Calculated properties

Compound & Symmetry & Case & Theory & Result \\
\hline
La3Rh4Zn4 & Immm & - & r2SCAN+DMFT at 600 K with a fixed double counting & magnetic-ion share of the DMFT DOS at the gap edge where that share is smaller (0 if gapless or if a wide band sets the gap) 0.00 % \\
YCo$_{6}$Ga$_{6}$ & Immm & - & r2SCAN+DMFT at 600 K with a fixed double counting & magnetic-ion share of the DMFT DOS at the gap edge where that share is smaller (0 if gapless or if a wide band sets the gap) 0.00 %; average long-lived magnetic moment of the Co atoms from DMFT 0.47 μB \\
ScMn6Sn6 & P6/mmm & - & r2SCAN+DMFT at 600 K with a fixed double counting & magnetic-ion share of the DMFT DOS at the gap edge where that share is smaller (0 if gapless or if a wide band sets the gap) 0.00 % \\
CsCl-type VMn & - & j: 1.0, double counting: fixed, bands: r2scan, kelvin: 600 & r2SCAN+DMFT at 600 K with J = 1 eV and a fixed double counting & magnetic-ion share of the DMFT DOS at the gap edge where that share is smaller (0 if gapless or if a wide band sets the gap) 0.00 % \\
TlCu$_{3}$Ti$_{2}$Se$_{5}$ & Cmcm & double counting: fixed, bands: pbesol, kelvin: 600 & PBEsol+DMFT at 600 K with a fixed double counting & magnetic-ion share of the DMFT DOS at the gap edge where that share is smaller (0 if gapless or if a wide band sets the gap) 0.00 % \\
Ca6NbO8 & Fm-3m & - & r2SCAN+DMFT at 600 K & magnetic-ion share of the DMFT DOS at the gap edge where that share is smaller (0 if gapless or if a wide band sets the gap) 76 %; Z$_{DMFT}$ 0.00 \\
NiMoN2 & P63/mmc & u: 10.0, double counting: fixed, bands: r2scan, kelvin: 600 & r2SCAN+DMFT at 600 K with U = 10 eV and a fixed double counting & magnetic-ion share of the DMFT DOS at the gap edge where that share is smaller (0 if gapless or if a wide band sets the gap) 0.00 % \\
Ti5TaN6 & C2/m & - & r2SCAN+DMFT at 600 K & magnetic-ion share of the DMFT DOS at the gap edge where that share is smaller (0 if gapless or if a wide band sets the gap) 0.00 % \\